{"compound": "AlScYN3", "space_group": "P3m1", "method": "MACE-MPA-0 (machine-learned potential)", "cell volume [Å³]": 69.32, "number of atoms in the cell": 6, "volume per atom [Å³]": 11.55}
{"compound": "InCuLu", "space_group": "P-62m", "method": "r2SCAN+rVV10", "volume of the conventional unit cell (Z = 3) [Å³]": 176.6, "volume per atom [Å³]": 19.62}
{"compound": "Ti4AlN5", "space_group": "P3m1", "method": "r2SCAN", "cell volume [Å³]": 97.60, "number of atoms in the cell": 10}
{"compound": "ZnSiSbAs", "space_group": "I212121", "method": "r2SCAN", "unit-cell volume [Å³]": 388.7, "number of formula units Z": 4}
{"compound": "Li2CuSbS4", "space_group": "Pc", "method": "PBEsol", "volume of the unit cell (Z = 2) [Å³]": 332.5}
{"compound": "Ga2IrBa", "space_group": "Cmcm", "method": "r2SCAN", "unit-cell volume (16 atoms) [Å³]": 372.8}
{"compound": "ZnAuCdPd2", "space_group": "Cmcm", "method": "HSE12s", "volume of the conventional unit cell [Å³]": 322.2, "number of formula units Z": 4}
{"compound": "PaSr2LiS5", "space_group": "Cmc21", "method": "r2SCAN+rVV10", "unit-cell volume (36 atoms) [Å³]": 865.4}
{"compound": "BaSrPCl", "space_group": "R3m", "method": "PET-MAD-S 1.6 (machine-learned potential)", "conventional cell volume (hexagonal axes) [Å³]": 393.9, "number of formula units Z": 3}
{"compound": "Mo3V4Hf", "space_group": "P4/mmm", "method": "SCAN", "unit cell volume [Å³]": 119.1, "number of atoms in the cell": 8}
{"compound": "Ti3SSe2Te3", "space_group": "P3m1", "method": "r2SCAN+rVV10", "unit cell volume [Å³]": 219.9, "number of formula units Z": 1}
{"compound": "Ni12Pt3Fe", "space_group": "P4/mmm", "method": "MACE-MPA-0 (machine-learned potential)", "unit cell volume (Z = 1) [Å³]": 191.5}